DFT results

Within r²SCAN, Sr₂ZnIrO₆ (P1̄) is found to have a magnitude of the Ir spin magnetic moment with spin-orbit coupling of 1.07 μB and a magnitude of the O spin magnetic moment with spin-orbit coupling of 0.16 μB.

Gd₃Pt₄ (R3̄) was studied in r²SCAN, where its magnitude of the Gd spin magnetic moment with spin-orbit coupling equals 7.00 μB and its total spin magnetic moment with spin-orbit coupling equals 21.32 μB per formula unit.

Within r2SCAN+rVV10, TlAg₂CdCl₈ (P2/m) is found to have a magnitude of the Ag spin magnetic moment with spin-orbit coupling of 0.19 μB.

Within r²SCAN, Ba₂BiIrO₆ (Fm3̄m) is found to have a magnitude of the Ir spin magnetic moment with spin-orbit coupling of 0.76 μB and a total spin magnetic moment with spin-orbit coupling of 1.75 μB per formula unit.